Formula  Space group  Method  Result
MgSc6Sn  P4/mmm  r²SCAN  Sc 3d PDOS at EF (states/eV/Sc atom) 0.84; Sn 5s PDOS at EF (states/eV/Sn atom) 0.009; Sn 5p PDOS at EF (states/eV/Sn atom) 0.13
IrMn3  P4/mmm  r²SCAN  Mn 3d PDOS at EF (states/eV/Mn atom) 0.32; Ir 5d PDOS at EF (states/eV/Ir atom) 0.37
MgRh6SiP3  P-6m2  r²SCAN  Rh 4d PDOS at EF (states/eV/Rh atom) 0.51; Si 3p PDOS at EF (states/eV/Si atom) 0.14; P 3p PDOS at EF (states/eV/P atom) 0.28
La3Sb5Zr  P63/mcm  r2SCAN+rVV10  La 5d PDOS at EF (states/eV/La atom) 0.21; La 4f PDOS at EF (states/eV/La atom) 0.075; Zr 4d PDOS at EF (states/eV/Zr atom) 0.45; Sb 5s PDOS at EF (states/eV/Sb atom) 0.009; Sb 5p PDOS at EF (states/eV/Sb atom) 0.34
Nb15Rh  Pm-3m  r²SCAN  Nb 4d PDOS at EF (states/eV/Nb atom) 0.92; Rh 4d PDOS at EF (states/eV/Rh atom) 0.37
Y3Co3Zn  Cmcm  r²SCAN  Y 4d PDOS at EF (states/eV/Y atom) 0.56; Co 3d PDOS at EF (states/eV/Co atom) 0.44; Zn 3d PDOS at EF (states/eV/Zn atom) 0.011
Ba3SrAs3  P213  r2SCAN+rVV10  Ba 5d PDOS at EF (states/eV/Ba atom) 0.32; Sr 4d PDOS at EF (states/eV/Sr atom) 0.38; As 4s PDOS at EF (states/eV/As atom) 0.008; As 4p PDOS at EF (states/eV/As atom) 1.98
Ca2NiSn3  Fmmm  r²SCAN  Ca 3d PDOS at EF (states/eV/Ca atom) 0.32; Ni 3d PDOS at EF (states/eV/Ni atom) 0.63; Sn 5s PDOS at EF (states/eV/Sn atom) 0.009; Sn 5p PDOS at EF (states/eV/Sn atom) 0.42